Computed values

compound & space group & case & functional & result \\
\hline
TiHfC2 & P4/mmm & - & PET-OMat-S (machine-learned potential) & Voigt–Reuss–Hill shear modulus 159.8 GPa; VRH-averaged elastic modulus E 390.2 GPa; stiffness matrix element C11 444.5 GPa; stiffness matrix element C12 145.4 GPa; stiffness matrix element C13 110.0 GPa; stiffness matrix element C33 478.5 GPa \\
O3-RhNaO$_2$ & - & ε$_{biax}$ = +1% in the (0001) plane & PBEsol & Voigt–Reuss–Hill shear modulus 70.48 GPa; VRH-averaged elastic modulus E 177.4 GPa; stiffness matrix element C11 277.8 GPa; stiffness matrix element C12 82.90 GPa; stiffness matrix element C13 68.24 GPa \\
cubic HgF$_2$ & - & - & PET-OMAD-S (machine-learned potential) & Voigt–Reuss–Hill shear modulus 6.97 GPa; VRH-averaged elastic modulus E 20.46 GPa; stiffness matrix element C11 143.8 GPa; stiffness matrix element C12 85.25 GPa; stiffness matrix element C44 1.00 GPa; VRH Poisson's ratio 0.467 \\
LuVS4 & I41/amd & - & PBEsol & Voigt–Reuss–Hill shear modulus 23.12 GPa; VRH-averaged elastic modulus E 61.98 GPa; stiffness matrix element C11 122.5 GPa; stiffness matrix element C12 20.59 GPa; stiffness matrix element C13 41.91 GPa \\